Calculated properties

r2SCAN predicts that Y₄N₃ [I4/mmm, #139] has a wavelength (dip in reflectance) of 530 nm and a reflectance (dip in reflectance) of 18 %. PBEsol predicts that Y₂In₃Ga₃P₈ [P3m1, #156] has a lowest optical phonon at the zone centre (negative if imaginary) of -35.93 cm⁻¹. r2SCAN predicts that AgCu₂PSe₄ [I4̄2m, #121] has an electron-phonon coupling λ with 0.1 holes per atom in r2SCAN of 0.44, a logarithmic mean energy of the phonons that couple with 0.1 holes per atom in r2SCAN of 11.7 meV, a superconducting temperature by anisotropic theory with 0.1 holes per atom in r2SCAN of 0.8 K and a superconducting temperature with 0.1 holes per atom in r2SCAN of 0.8 K. r2SCAN with HSE06 band edges gives a substitutional Cl impurity at the O site in Cd₂BeO₃ [Cmc2₁, #36] (site 8b, x/a = 0.14, y/b = 0.19, z/c = 0.55) (remark: further charges may be stable) a transition level above valence band (+1/0) of 2.12 eV and a transition level below conduction band (+1/0) of 0.03 eV. HSE06 with spin–orbit coupling gives free holes in CdGaON [Pca2₁, #29] a highest power factor over relaxation time (300 K) of 12 ×10¹⁰ W/(m K² s), a highest power factor over relaxation time (600 K) of 27 ×10¹⁰ W/(m K² s) and a highest power factor over relaxation time (900 K) of 39 ×10¹⁰ W/(m K² s). r2SCAN+rVV10 predicts that hexagonal MoN (101̄0)/zinc-blende BeTe (100) has a shortest distance across of 1.57 Å. r2SCAN+rVV10 gives Y₄BiSb₂Se [P2/m, #10] an elastic constant (C46) of 19.7 GPa. r2SCAN predicts that CaZn2N2 [P-3m1] has a mean Bader basin volume (Ca) of 11.5 Å³, a mean Bader basin volume (Zn) of 10.8 Å³ and a mean Bader basin volume (N) of 14.1 Å³.